First-principles data

Compound & Space group & Theory & C46 [GPa] \\
\hline
Ba3In4Bi2 & C2/m & r²SCAN+rVV10 & 0.9 \\